Simulation summary

DFT-PBEsol predicts that BiOBr (bismuth oxybromide) (space group Pnma, orthorhombic) has a unit cell volume (Z = 4) of 257.4 Å³.
r2SCAN+U+rVV10 gives Mn2ZrF8·6H2O (space group C2/c, monoclinic) a unit cell volume (Z = 4) of 1046 Å³ and a volume per atom of 9.020 Å³.
MACE-MPA-0 (machine-learned potential) gives N2 O6 Sb1 Sr4 Ta1 (space group Amm2, orthorhombic) a unit cell volume of 424.6 Å³ and a number of atoms in the cell of 28.
SOGGA gives Cd1 Mg1 O2 (space group P4/nmm, tetragonal) a unit cell volume of 91.06 Å³ and a number of atoms in the cell of 8.